With DFT (PBE), we obtain for Gd2AuAl6Si4 (space group R-3m) a magnetic moment of 14.03 μB per formula unit.
With HSE06+D3, we obtain for Cu2ZnSiTe4 (space group I-42m) a total magnetic moment of 0.00 μB/formula unit.
Calculations on cubic CsBaLaWO6 (space group F-43m) with DFT (r2SCAN) yield a total spin moment of 0.00 μB per formula unit.
Calculations on tetragonal SrAl2Si2 (space group I4/mmm) with DFT (r2SCAN) yield a net magnetic moment of 0.00 μB per formula unit.
With DFT (r2SCAN), we obtain for tetragonal Fe2Co3Sn (space group P4/nmm) a net magnetic moment of 11.00 μB per formula unit.
With r2SCAN+rVV10, we obtain for orthorhombic Ca3GeS (space group Cmcm) a total magnetic moment of 0.00 μB/formula unit.
With DFT (PBE), we obtain for monoclinic PrCuPtO4 (space group C2/c) (remark: 4f moments left out) a total spin moment of 0.41 μB/formula unit.
Calculations on K2MnGeF6 (space group R-3) with DFT (PBEsol) (remark: other calculations of this phase find no net moment) yield a net moment per formula unit of 5.0 μB.
Calculations on orthorhombic K2Se (space group Pnma) with r2SCAN+rVV10 yield a total magnetic moment per formula unit of 0.00 μB.
With DFT (r2SCAN), we obtain for tetragonal Nb3Ru4Al (space group P4/mmm) a total magnetic moment per formula unit of 0.67 μB.
With DFT (PBE), we obtain for CoPtNi (space group P4/nmm) (remark: another spin order may be lower) a magnetic moment of 2.73 μB per formula unit.
Calculations on monoclinic SrCaCrTcO6 (space group P2_1) with DFT (r2SCAN) yield a magnetic moment of 1.0 μB/formula unit.
Calculations on cubic CdZn26S27 (space group F-43m) with r2SCANh yield a total magnetic moment per formula unit of 0.00 μB.
With DFT (r2SCAN), we obtain for costibite (CoSbS) a magnetic moment of 0.00 μB per formula unit.
Calculations on HfTi2C2Bi2 (space group R-3m) with DFT (r2SCAN) yield a magnetic moment of 0.00 μB per formula unit.
With DFT (r2SCAN), we obtain for HfSi6 (space group Cmmm) a total magnetic moment per formula unit of 0.00 μB.
With DFT (LDA), we obtain for monoclinic NiFe (space group C2/m) a magnetic moment of 3.24 μB per formula unit.
With r2SCAN+D4, we obtain for SiS (space group Cmc21) a net moment per formula unit of 0.00 μB.
Calculations on Ca3Mg2Au2Te2 (space group R-3m) with r2SCAN+rVV10 yield a total magnetization of 0.00 μB per formula unit.
Calculations on monoclinic TaWO5 (space group C2/c) with r2SCAN+U yield a magnetic moment of 0.00 μB/formula unit.
With hybrid DFT (HSE06), we obtain for tetragonal Li4Zn5In2SnN8 (space group P-42m) a net magnetic moment of 0.00 μB per formula unit.
With DFT (r2SCAN), we obtain for hexagonal Hf2NiAs2 (space group P6_3/mmc) a total spin moment of 0.00 μB per formula unit.
With mBEEF, we obtain for orthorhombic CeNiAl2 (space group Cmcm) (remark: other calculations of this phase find no net moment) a total spin moment of 0.98 μB/formula unit.
Calculations on tetragonal Co2AgNi (space group P4/mmm) with SOGGA11 (remark: another spin order may be lower) yield a net magnetic moment of 4.11 μB/formula unit.